Computed values

cotunnite HfO2 (space group Pnma)
functional: DFT-PBEsol
volume of the conventional unit cell: 117.4 Å³
number of atoms in the cell: 12

ScPt$_5$Ga$_2$ (space group P4/mmm)
functional: DFT-r2SCAN
conventional cell volume (8 atoms): 122.0 Å³

Ni$_2$CuSn$_4$ (space group R$\bar{3}$m)
functional: vdW-DF3-opt2
unit cell volume (hexagonal axes, Z = 3): 395.8 Å³

Zr3ScSb2 (space group P-4m2)
functional: DFT-r2SCAN
volume of the conventional unit cell (Z = 1): 135.1 Å³

NbW$_2$Mo (space group Immm)
functional: DFT-PBEsol
cell volume V (8 atoms): 127.8 Å³
volume per atom: 15.98 Å³

Y2O3 (space group R-3c)
functional: PET-OMat-S (machine-learned potential)
unit cell volume (hexagonal axes): 442.5 Å³
number of formula units Z: 6
volume per atom: 14.75 Å³

ThRh2Si2 (space group I4/mmm)
functional: DFT-r2SCAN
cell volume V: 170.5 Å³
number of atoms in the cell: 10

CdHg$_3$SeTe$_3$ (space group R3m)
functional: optB88-vdW
conventional cell volume (hexagonal axes): 856.9 Å³
number of atoms in the cell: 24
volume per atom: 35.70 Å³

Nb$_2$RhPt (space group I4/mmm)
functional: DFT-r2SCAN
cell volume: 127.0 Å³
number of formula units Z: 2

Li$_2$CdGe (space group Fm$\bar{3}$m)
functional: DFT-PBE
conventional cell volume (16 atoms): 264.8 Å³

RbCaPO$_4$ (space group P2$_1$/m)
functional: DFT-r2SCAN
unit cell volume (14 atoms): 223.2 Å³

TlCaF$_3$ (space group R3c)
functional: DFT-HSE06
unit-cell volume (hexagonal axes): 539.4 Å³
number of formula units Z: 6

W$_2$GaC (space group R3m)
functional: DFT-r2SCAN
unit-cell volume (hexagonal axes): 156.9 Å³
number of formula units Z: 3

K2CuAuI6 (space group I4/mmm)
functional: DFT-r2SCAN
volume of the unit cell (Z = 2): 786.7 Å³

Cu$_3$BiS$_4$ (space group P$\bar{4}$3m)
functional: PET-OMAD-S (machine-learned potential)
conventional cell volume: 157.5 Å³
number of atoms in the cell: 8
volume per atom: 19.69 Å³

RaCeO$_3$ (space group Imma)
functional: DFT-r2SCAN
volume of the conventional unit cell: 355.0 Å³
number of formula units Z: 4

Ca$_2$IrAgC (space group P4/mmm)
functional: DFT-r2SCAN
cell volume V (5 atoms): 100.9 Å³
volume per atom: 20.18 Å³

delafossite CuFeO2 (space group R-3m)
functional: PBE+U
unit-cell volume (hexagonal axes): 142.4 Å³
number of atoms in the cell: 12

Ca(HF$_2$)$_2$ (space group Fddd)
functional: DFT-r2SCAN
conventional cell volume: 589.1 Å³
number of atoms in the cell: 56

LaFeH7 (space group R3m)
functional: DFT-r2SCAN
cell volume V (hexagonal axes, Z = 3): 208.2 Å³

Li$_3$AgAuF$_5$ (space group Imm2)
functional: PBE+D3(BJ)
cell volume V (20 atoms): 212.0 Å³

TiIrRhIn (space group I-4m2)
functional: DFT (LDA)
unit cell volume: 120.4 Å³
number of formula units Z: 2
volume per atom: 15.05 Å³

Rh$_2$Ni$_4$In$_2$BC (space group I4/mmm)
functional: SevenNet-l3i5 (machine-learned potential)
volume of the conventional unit cell (Z = 2): 253.6 Å³

Sc$_8$P$_4$Se$_3$S (space group Fmm2)
functional: DFT-PBEsol
conventional cell volume: 1189 Å³
number of formula units Z: 4
volume per atom: 18.59 Å³

Cs$_2$K$_4$TlP$_3$ (space group P1)
functional: r2SCAN+rVV10
cell volume (10 atoms): 350.6 Å³

Mn2AlSi (space group I4/mmm)
functional: DFT-r2SCAN
volume of the conventional unit cell (8 atoms): 103.0 Å³

Ta$_4$ReWMn$_2$ (space group Pmm2)
functional: DFT-r2SCAN
cell volume (Z = 1): 123.1 Å³
volume per atom: 15.39 Å³

Ag$_2$MnSiS$_4$ (space group I$\bar{4}$2m)
functional: DFT-PBEsol
unit cell volume (Z = 2): 328.0 Å³

La2Mn2O5 (space group Ima2)
functional: r2SCAN+U
cell volume (36 atoms): 523.4 Å³

Zr$_3$WGe$_3$Si$_5$ (space group P2)
functional: CHGNet 0.3.0 (machine-learned potential)
volume of the unit cell (12 atoms): 197.8 Å³

GaAlFe₆Si₄ (space group P6/mmm, No. 191)
functional: DFT (LDA)
unit cell volume: 152.2 Å³
number of atoms in the cell: 12

Al$_4$Si (space group I4/m)
functional: DFT-PBEsol
volume of the unit cell: 156.5 Å³
number of atoms in the cell: 10
volume per atom: 15.65 Å³